r2SCAN+rVV10 run on Fm-3m TiN(100) on Cmcm NbB(001) finished: work of separation W_sep = 2.10 J m-2, shortest interatomic distance across the interface = 2.22 Å, work function difference (film minus the substrate) = -0.602 eV
DFT (r2SCAN) run on ZrTa(PO4)3 (space group R3c) finished: calculated direct-gap volume deformation potential aV = -2.61 eV, bulk modulus under hydrostatic loading = 79.1 GPa
DFT (r2SCAN) run on MnInAlS4 (space group I-4) finished: ΔEf = -1.04 eV/atom
DFT (r2SCAN) run on ordered Sr0.5Ca0.5O (space group R-3m), (0001) plane strained biaxially by +2% finished: directional harmonic mean hole mass ⟨1/mh*⟩⁻¹ = 0.941 m0, strain energy per atom = 7.450 meV/atom, direction-averaged in-plane stress σip (positive for tension) = 3.949 GPa
r2SCAN+rVV10 with HSE06 band edges run on PtTeSe4 (space group C2/m), Co on Te's site, in the growth that favours it most finished: defect formation enthalpy with the Fermi energy at midgap = -0.04 eV
DFT (r2SCAN) run on AuSb (space group Cm) finished: ΔEf = -0.01 eV/atom
r2SCAN+SOC run on ScAlCO (space group R-3m), electrons (remark: The undoped crystal's own electrons and holes change the coefficient by 10 μV/K or more up to 10¹⁸ per cm³ at 600 K and up to 10¹⁹ at 900 K, and the second set's often at heavier doping and lower temperature too. Those values hang on the gap, and on giving electrons and holes the same relaxation time. r2SCAN usually makes a gap too narrow. HSE06 gives these bands a gap of 1.18 eV) finished: S at carrier concentration 1e+18 cm⁻³ and T = 900 K = -67 μV/K, S at carrier concentration 1e+19 cm⁻³ and T = 900 K = -332 μV/K, S at carrier concentration 1e+20 cm⁻³ and T = 900 K = -291 μV/K, S at carrier concentration 1e+21 cm⁻³ and T = 900 K = -110 μV/K
DFT (r2SCAN) run on Sn(SeO3)2 (tin(IV) selenite) (space group Pa-3) finished: calculated lowest direct energy gap with spin–orbit effects = 3.83 eV